## Cd₂Mn₃O₈ in C2/m
WC results
unit-cell volume: 289.0 Å³
number of atoms in the cell: 26
volume per atom: 11.12 Å³

## GaLaPd₂ in R3̄m
PET-OMat-S (machine-learned potential) results
unit-cell volume (hexagonal axes, Z = 3): 251.9 Å³